First-principles data

Task: estimate the r²SCAN with hybrid band edges result for Sc2Sn2O7/4H-SiC (remark: a learned potential made the glass).
Answer: VBO (barrier for holes from 4H-SiC into Sc2Sn2O7) 2.143 eV

Task: estimate the r²SCAN+U result for BaSr7Cu4Co4O24 [Cm].
Answer: volume per atom 11 A^3/atom

Q: What does r²SCAN+rVV10 give for Sr2Sb2O2Te3 [C2/m]?
A: The B_0 is 38 GPa.

Q: What does PET-OMat-S+D3(BJ) (machine-learned potential) give for MgZn6S6Se [R3m] (ε_biax = -2% in the (0001) plane)?
A: The strain energy is 7.242 meV atom⁻¹ and the ⟨σ_∥⟩ (tension positive) is -2.936 GPa.

Q: What does r²SCAN+rVV10 give for Hg3PuTe2F6 [C2/m]?
A: The magnetisation μ_0M is 0.20 T.

Task: estimate the r²SCAN+rVV10 result for Mg2SeS [R-3m].
Answer: shear modulus 53 GPa and Young's modulus (Y) 128 GPa

Q: What does MACE-MPA-0 (machine-learned potential) give for Ta4WC4 [I4/m]?
A: The lowest zone-center optical phonon frequency (negative if imaginary) is 62.92 cm⁻¹.

Q: What does r2SCAN give for the (101) surface of Y2RuF2 [I4/mmm] (13.5 Å film)?
A: The surface energy σ is 1.3 J/m^2.

Q: What does r2SCAN give for BiAuOTe [P4/nmm]?
A: The number of electrons in occupied 6s states per Bi atom is 1.8, the occupied Bi 6s band center relative to the valence band maximum is -10.63 eV, the number of electrons in occupied 6p states per Bi atom is 1.6, the occupied Bi 6p band center relative to the valence band maximum is -4.87 eV, the number of electrons in occupied 5d states per Au atom is 9.8 and the occupied Au 5d band center relative to the valence band maximum is -4.27 eV.

Task: estimate the r²SCAN+U result for CaNi2O4 [P-1].
Answer: m*_DOS (electrons) 4.5 m_0, CB effective density of states at 300 K 2.4e+20 cm^-3, separation between the lowest conduction band and the next one of the same spin 0.08 eV, hole effective mass m_p* 2.2 m_0, hole density-of-states effective mass 4.1 m_0 and N_v at 300 K 2.1e+20 cm^-3

Task: estimate the r²SCAN+rVV10 result for tin monotelluride [Cmcm].
Answer: absorptive part of the interband relative permittivity at 3 eV 15 and absorptive part of the interband relative permittivity at 5 eV 5.3

Q: What does r²SCAN+rVV10 give for CuAl2(101) (I4/mcm) on Pd4Se(110) (P-421c)?
A: The W_sep is 4.04 J/m^2, the minimum interfacial distance is 2.41 angstrom and the contact potential V_c is -0.0428 eV.